First-principles data

Crystal, Symmetry, Theory, Result
CsKBiO3, #15, DFT-r2SCAN, onset of interband transitions 0.92 eV; solar absorptance of an opaque sample 85 %; visible light transmittance of a 10 nm film 95 %; width of the photon-energy range with hyperbolic dispersion 0.82 eV; average interband ε₂ between 800 and 2500 nm 0.60
KAgZrTeSe2, #11, r2SCAN+rVV10, onset of interband transitions 1.24 eV; solar absorptance of an opaque sample 70 %; visible light transmittance of a 10 nm film 44 %; width of the photon-energy range with hyperbolic dispersion 0.00 eV; average interband ε₂ between 800 and 2500 nm 0.85
barium hexaboride, #221, DFT-r2SCAN, onset of interband transitions 1.75 eV; solar absorptance of an opaque sample 71 %; visible light transmittance of a 10 nm film 55 %; average interband ε₂ between 800 and 2500 nm 0.04
silver bismuth telluride, #166, r2SCAN+rVV10, onset of interband transitions 1.25 eV; solar absorptance of an opaque sample 34 %; visible light transmittance of a 10 nm film 5 %; width of the photon-energy range with hyperbolic dispersion 0.00 eV; average interband ε₂ between 800 and 2500 nm 2.8